{"formula": "Sc₄CoRh₂", "sg": "No. 166", "xc": "r²SCAN", "net magnetic moment μ [μB per atom]": 0.00}
{"formula": "alpha-GeTe", "sg": "R3m", "case": "Sb on Ge's site, in the growth that favours it most", "xc": "r²SCAN+rVV10 with HSE06 band edges", "remark": "further charges may be stable", "defect formation energy ΔHD,q (q = +1, EF = EV) [eV]": 0.32, "defect formation energy ΔHD,q (q = 0, EF = EV) [eV]": 1.05}
{"formula": "BAs", "sg": "F-43m", "case": "Ar migration by the interstitial mechanism, zinc-blende, charge 0", "xc": "r²SCAN", "migration energy (Em) for three-dimensional transport [eV]": 1.81}
{"formula": "Hg3MgSeTe3", "sg": "Pmm2", "xc": "PET-MAD-S 1.6+D3(BJ) (machine-learned potential)", "E_f [eV per atom]": -0.41}
{"formula": "CrOSe", "sg": "No. 12", "xc": "r²SCAN", "RMS atomic displacement (Cr, a axis, 298 K) [angstrom]": 0.070, "√⟨u_b²⟩ of Cr at 298 K [angstrom]": 0.071, "r.m.s. amplitude of thermal vibration of Cr along the c-axis at T = 298 K [angstrom]": 0.061, "RMS atomic displacement (O, a axis, 298 K) [angstrom]": 0.078, "√⟨u_b²⟩ of O at 298 K [angstrom]": 0.080, "r.m.s. amplitude of thermal vibration of O along the c-axis at T = 298 K [angstrom]": 0.063}
{"formula": "Mn₃Ga (112)/SrAgP (101̄2)", "xc": "r²SCAN+rVV10", "shortest interatomic distance across the interface [angstrom]": 2.50, "interface dipole Δ [eV]": 1.45}
{"formula": "Ta4FeCu3", "sg": "P4/mmm", "case": "on the lattice of Zr4FeCu3", "xc": "optB88-vdW", "net magnetic moment μ [μB per atom]": 0.16}
{"formula": "amorphous Ge₁₃Te₆₀Se₂₇", "xc": "r²SCAN+rVV10", "remark": "a learned potential made the glass", "mass density (ρ) [g/cm^3]": 5.173, "Young's modulus [GPa]": 17.541, "average coordination number": 2.347, "mean bond length [angstrom]": 2.618, "formation energy E_f [eV per atom]": 0.009}